First-principles data

SeI2 (space group Fd-3m) / r2SCAN+rVV10 / CBM effective mass 0.20 mₑ
SnCdS2 (space group C2) / HSE / CBM effective mass 0.30 mₑ